DFT results

According to DFT (r2SCAN), ZnPtPd14 [Amm2, No. 38] has a magnetisation of 0.24 T and a spin polarisation at Fermi level of -57 %.

According to DFT (r2SCAN), Pt2SrSb2 [P4/nmm, No. 129] has a reflectance (450 nm) of 36 %, a reflectance (550 nm) of 51 %, a reflectance (633 nm) of 52 % and a reflectance (650 nm) of 52 %.

At the r2SCAN with HSE06 band edges level, the Ru interstitial in α-aluminum(III) oxide (growth conditions giving the lowest defect formation energy) (remark: further charges may be stable) shows a formation energy with Fermi level in mid gap of 8.23 eV.

At the r2SCAN with spin–orbit coupling level, electrons in BaCdAsF [P4/nmm] shows a Seebeck coefficient at 600 K (doping 1e+18 per cm³) of -463 μV/K, a Seebeck coefficient at 600 K (doping 1e+19 per cm³) of -269 μV/K and a Seebeck coefficient at 600 K (doping 1e+20 per cm³) of -103 μV/K.

According to DFT-PBEsol, ZnFe6Si [P4/mmm, No. 123] (lattice fixed to that of Fe6SnSi) has a lowest optical phonon at the zone centre (negative if imaginary) of 103.7 cm⁻¹.

According to DFT-PBEsol, Cd4SSeTe2 [Pmmm, No. 47] has a volume of 24.2 Å³ per atom.

At the r2SCAN with HSE06 band edges level, substitutional F on the O site in Na2KBO3 [Pmmn, No. 59] (at (0.25, 0.75, 0.96) on the 2b Wyckoff position) shows a zero phonon line (hole capture at charge 0) of 3.95 eV, a relaxation energy (hole capture at charge 0) of 2.92 eV, a mean phonon energy (hole capture at charge 0) of 73 meV, a lower bound on the Huang Rhys factor (hole capture at charge 0) of 39.7 and a classical barrier to nonradiative capture (hole capture at charge 0) of 0.09 eV.

At the DFT (r2SCAN) level, Sn2CuCoSc2 [P3m1, No. 156] shows a nearest neighbours (Co–Sn) of 2.59 Å, a nearest neighbours (Cu–Sn) of 2.63 Å, a nearest neighbours (Sc–Cu) of 2.79 Å and a nearest neighbours (Sc–Co) of 2.81 Å.

At the DFT (r2SCAN) level, VRu3Si2 [P4/mmm] shows an elastic constant (C11) of 491 GPa, an elastic constant (C12) of 137 GPa, an elastic constant (C13) of 190 GPa, an elastic constant (C33) of 444 GPa, an elastic constant (C44) of 106 GPa and an elastic constant (C66) of 130 GPa.

According to DFT (r2SCAN), PdZr2S4 [Cm] has an elastic constant (C11) of 83.7 GPa, an elastic constant (C12) of 34.5 GPa, an elastic constant (C13) of 49.6 GPa, an elastic constant (C22) of 145 GPa, an elastic constant (C23) of 50.6 GPa and an elastic constant (C33) of 106 GPa.

At the r2SCAN with spin–orbit coupling level, positive charge carriers (holes) in MoMg3O6 [R-3, No. 148] (remark: The holes are so heavy that they may hop rather than move in bands, which the calculation assumes) shows a Seebeck coefficient at 600 K (doping 1e+18 per cm³) of 814 μV/K, a Seebeck coefficient at 600 K (doping 1e+19 per cm³) of 616 μV/K, a Seebeck coefficient at 600 K (doping 1e+20 per cm³) of 417 μV/K and a Seebeck coefficient at 600 K (doping 1e+21 per cm³) of 216 μV/K.

At the r2SCAN+rVV10 level, C9H10AgClN6O4 [P-1, No. 2] shows a nearest neighbours (C–H) of 1.08 Å, a nearest neighbours (C–N) of 1.15 Å, a nearest neighbours (O–Cl) of 1.45 Å and a nearest neighbours (Ag–N) of 2.18 Å.

At the DFT (r2SCAN) level, AgPd2Mg5 [Pbam, No. 55] shows a nearest neighbours (Mg–Ag) of 2.71 Å and a nearest neighbours (Mg–Pd) of 2.78 Å.

According to DFT (r2SCAN), Rh6YSb4 [P-6m2, No. 187] (remark: metallic, and in good metals electrons carry most of the heat) has a bulk over shear modulus of 3.39, a longitudinal sound speed of 4.84 km/s, a transverse sound speed of 2.23 km/s, a mean sound speed of 2.51 km/s, a Debye temperature of 285 K and a minimum lattice thermal conductivity of 0.75 W/(m K).

According to DFT (r2SCAN), Ho2O2S (holmium oxysulfide) [P-3m1, No. 164] has an electron density of states mass of 1.0 m_e, an effective density of conduction states at 300 K of 2.7e+19 per cm³, a distance to the next conduction band of 2.27 eV, a hole mass of 1.1 m_e, a hole density of states mass of 2.8 m_e and an effective density of valence states at 300 K of 1.2e+20 per cm³.

At the r2SCAN+U+rVV10 level, V2KCsCl8 [R-3, No. 148] shows an electron mass (in the ab plane) of 19 m_e and an electron mass (along c) of 17 m_e.

According to DFT (r2SCAN), IrNi3 [Cmmm, No. 65] has an interband ε2 (0.5 eV) of 111, an interband ε2 (0.75 eV) of 75, an interband ε2 (1 eV) of 54, an interband ε2 (1.25 eV) of 40, an interband ε2 (1.5 eV) of 35 and an interband ε2 (2 eV) of 27.

At the DFT (r2SCAN) level, Sr10Al2ClF25 [Fd-3m] shows a formation energy of -4.13 eV per atom.

According to DFT-PBEsol, TiC (titanium(IV) carbide) [P-6m2, No. 187] has a density of states within about 0.2 eV of the Fermi level of 0.184 states/eV per atom and a mean Fermi velocity of 2.593 10⁵ m/s.

According to PBEsol with spin–orbit coupling, In2Te [P-3m1] has a plasma energy of 5.1 eV, a root mean square Fermi speed of 0.95 ×10⁶ m/s, a states of both spins at Fermi level of 0.33 per eV per atom, an electron phonon coupling lambda of 0.61, a transport electron phonon coupling of 0.59 and a phonon energy below which half of the transport coupling lies of 7.4 meV.

At the DFT (r2SCAN) level, the (10-10) Al3In2RhY3 surface [P-62m, No. 189] (film thickness 6.2 Å) shows a surface energy of 1.24 J/m².

At the r2SCAN with HSE06 band edges level, substitutional Mg on the In site in InCuSeS [Cc, No. 9] (growth conditions giving the lowest defect formation energy) shows a formation energy with Fermi level in mid gap of 0.46 eV.

At the DFT (r2SCAN) level, Rb4IrO4 [C2/m] (on the lattice of Cs4IrO4) shows a lowest optical phonon at the zone centre (negative if imaginary) of 56.74 cm⁻¹.

At the DFT (r2SCAN) level, CuTiSi2 [P4/nmm, No. 129] shows a mean Bader charge (Ti) of 1.31 e, a mean Bader charge (Cu) of -0.27 e and a mean Bader charge (Si) of -0.52 e.

According to DFT (r2SCAN), InNi2Zr2Sb [I-42d, No. 122] has a field gradient Vzz (Sb) of 2.14 ×10²¹ V/m², a field gradient's asymmetry (Sb) of 0.00, a quadrupole coupling size (Sb) of 28.1 MHz and a highest NQR line (Sb) of 8.42 MHz.

According to HSE06 with spin–orbit coupling, positive charge carriers (holes) in Ag2BaSiSe4 [I-42m, No. 121] has a highest power factor over relaxation time (with a coefficient of at least 100 microvolt per K, 600 K) of 7.4 ×10¹⁰ W/(m K² s) and a highest power factor over relaxation time (with a coefficient of at least 100 microvolt per K, 900 K) of 14 ×10¹⁰ W/(m K² s).

At the DFT (r2SCAN) level, Ga2SeS2 [Imm2] shows a shear modulus of 23.5 GPa, a Young's modulus of 58.0 GPa, a Poisson ratio of 0.23, a density of 4.09 g/cm³, a hydrostatic bulk modulus of 35.2 GPa and a universal anisotropy index of 1.5.

At the r2SCAN+rVV10 level, the (101) MnCaSb2 surface [P4/nmm, No. 129] (Sb termination above MnSb) shows a tensile surface stress averaged over directions of 0.4 N/m.

At the DFT (r2SCAN) level, LiAg2US4 [P2/m] shows an energy above hull of 25 meV/atom, a cohesive energy of 4.10 eV/atom, a density of 6.16 g/cm³ and a formation energy with spin-orbit coupling of -1.028 eV/atom.

At the r2SCAN+rVV10 level, CdBiCsI6 [P312, No. 149] shows a formation energy of -0.83 eV per atom.

At the r2SCAN+D3 level, 3C-carborundum shows an elastic constant C33 of 418 GPa, an elastic constant C44 of 266 GPa and an elastic constant C66 of 266 GPa. As measured, it has a C44 of 256 GPa (cubic).

According to DFT (r2SCAN), ZnCd2O3 [Imm2, No. 44] (for T = 300 K) has a frequency below which heat is carried (50%) of 54 cm-1 and a frequency below which heat is carried (90%) of 128 cm-1.